First-principles data

Task: estimate the r2SCAN result for Cu in dilute solid solution in Zr4BC in Imma.
Answer: heat of solution of Cu 1.42 eV, heat of solution of Cu at saturation 1.81 eV, change of volume by one atom of Cu 6.5 Å³ and excess of the heat at saturation over that from the element 0.39 eV

Task: estimate the r2SCAN result for Cu in dilute solid solution in Cr5B6 in Cmmm.
Answer: heat of solution of Cu 0.98 eV, heat of solution of Cu at saturation 0.98 eV, change of volume by one atom of Cu 1.5 Å³ and excess of the heat at saturation over that from the element 0.00 eV

Task: estimate the r2SCAN result for a dilute Cu solute in Ti3VC3N in R3m.
Answer: heat of solution of Cu 2.71 eV, heat of solution of Cu at saturation 2.71 eV, change of volume by one atom of Cu 8.9 Å³ and excess of the heat at saturation over that from the element 0.00 eV

Task: estimate the r2SCAN result for Cu in dilute solid solution in HfNb2C3 in Immm.
Answer: heat of solution of Cu 2.83 eV, heat of solution of Cu at saturation 2.83 eV, change of volume by one atom of Cu 8.6 Å³ and excess of the heat at saturation over that from the element 0.00 eV